Calculated properties

1. La2Sn2O7 pyrochlore: r2SCAN mean linear thermal expansion (100 K) 3.3 ppm/K, mean linear thermal expansion (200 K) 5.8 ppm/K, mean linear thermal expansion (300 K) 7.0 ppm/K, mean linear thermal expansion (400 K) 7.7 ppm/K, mean linear thermal expansion (500 K) 8.0 ppm/K, mean linear thermal expansion (700 K) 8.3 ppm/K
2. Hf6Pt7Al16 (space group Fm-3m): r2SCAN mean linear thermal expansion (100 K) 5.3 ppm/K, mean linear thermal expansion (200 K) 7.9 ppm/K, mean linear thermal expansion (300 K) 8.9 ppm/K, mean linear thermal expansion (400 K) 9.2 ppm/K, mean linear thermal expansion (500 K) 9.4 ppm/K, mean linear thermal expansion (700 K) 9.6 ppm/K